DFT results

Q: What does r2SCAN+U give for MnSc2SnO6 [R3]?
A: The formation energy relative to the convex hull is 35 meV/atom, the density ρ is 5.02 g/cm³ and the E_form (SOC) is -2.927 eV/atom.

Task: estimate the r²SCAN result for BaAg3In [I4mm] (remark: without LO-TO splitting).
Answer: ω_max(Γ) 150 cm⁻¹